{"compound": "Ga3Au2La", "space_group": "C2/m", "method": "r2SCAN", "interband part of Im ε(ω) at a photon energy of 3 eV": 13, "interband part of Im ε(ω) at a photon energy of 5 eV": 6.8}
{"compound": "TlOsOCl4", "space_group": "C2/m", "system": "+3% biaxial strain in the (100) plane", "method": "r2SCAN", "density of electronic states g(E) within roughly 0.2 eV on either side of the Fermi level [states/eV per atom]": 0.516}
{"compound": "a-Ge0.24As0.36Te0.4", "method": "r²SCAN+rVV10", "remark": "a learned potential made the glass", "density (d) [g/cm3]": 5.181, "Young's modulus E [GPa]": 25.332, "average atomic coordination": 2.853, "mean bond length [Å]": 2.577, "formation energy per atom [eV atom⁻¹]": 0.077}
{"compound": "TiSr2GeO6", "space_group": "P4/mmm", "system": "(101) surface plane", "method": "r2SCAN", "surface energy γ [J/m²]": 1.17}
{"compound": "NiHf2P", "space_group": "P2_1/m", "system": "(10-1) surface plane, NiP termination above 2 Hf", "method": "r2SCAN", "shift of the outer Ni atoms toward the vacuum, relative to the slab midplane [Å]": -0.15, "shift of the outer P atoms toward the vacuum, relative to the slab midplane [Å]": -0.12}
{"compound": "Co2FeTi", "space_group": "P4/mmm", "method": "r2SCAN", "reflectance at 450 nm [%]": 56, "reflectance at 550 nm [%]": 55, "reflectance at 633 nm [%]": 56, "reflectance at 650 nm [%]": 57}
{"compound": "TiSn2Ge3Se12", "space_group": "P1", "method": "r2SCAN", "remark": "doubtful", "m_h* (harmonic average over directions) [m0]": 1.083}
{"compound": "YNaCsCl5", "space_group": "C2/c", "method": "r²SCAN+rVV10 shifted to the HSE06 gap", "energy at which direct absorption first reaches 1 per micrometre [eV]": 6.42, "calculated optical absorption onset relative to E_g [eV]": 0.20, "energy at which direct absorption first reaches 10 per micrometre [eV]": 6.67, "α at 589 nm (direct transitions only) [per μm]": 0.00, "ideal solar cell efficiency for a 0.5 μm thick absorber with direct absorption only [%]": 0.0}
{"compound": "V2CuF12", "space_group": "P-1", "method": "r²SCAN+rVV10", "layer exfoliation energy [meV Å⁻²]": 15.8, "exfoliation energy [meV per atom]": 23, "IE (monolayer) [eV]": 8.17, "electron affinity E_EA of the free-standing monolayer [eV]": 7.04}
{"compound": "Ge2SbTe4", "space_group": "C2/m", "method": "r²SCAN+rVV10", "density of states at the Fermi level [per eV per atom]": 0.36}
{"compound": "Al2IrMn", "space_group": "I4/mmm", "system": "193Ir nuclear gamma resonance (NGR) spectrum", "method": "r2SCAN", "Ir isomer shift δ (vs. Ir metal) [mm/s]": 0.29}
{"compound": "CuNi9Ge2", "space_group": "P4/mmm", "method": "r2SCAN", "worst-axis resistivity scaling figure of merit ρ_0 × λ [×10⁻¹⁶ Ω m²]": 15.9, "transport spin polarization [%]": 10}